{"formula": "Ti4AlN2", "sg": "Cmcm", "xc": "r2SCAN meta-GGA", "E_hull [meV/atom]": 73, "E_coh per atom [eV atom⁻¹]": 5.85, "total density of states (TDOS) at EF [per eV per atom]": 0.46, "bare electronic specific heat coefficient γ [mJ/(mol K²)]": 7.56, "D_calc [g cm⁻³]": 4.67}
{"formula": "Co5Ni2Rh2", "sg": "P-1", "xc": "r2SCAN meta-GGA", "E_hull [meV/atom]": 47, "E_coh per atom [eV atom⁻¹]": 4.85, "total density of states (TDOS) at EF [per eV per atom]": 0.88, "bare electronic specific heat coefficient γ [mJ/(mol K²)]": 18.54, "D_calc [g cm⁻³]": 9.83}